PBEsol gives InPO₄ in I4̄, #82 a cell volume V (Z = 2) of 209.1 Å³. r²SCAN gives Mg₃IrO₅ in C2/m, #12 a cell volume V (Z = 4) of 371.9 Å³. r²SCAN predicts that Bi4Ti3O12 in Aea2 has a cell volume V of 980.4 Å³ and a number of atoms in the cell of 76. LDA predicts that Sc4SnC2Se in P-6m2 has a cell volume V of 132.3 Å³ and a number of formula units Z of 1.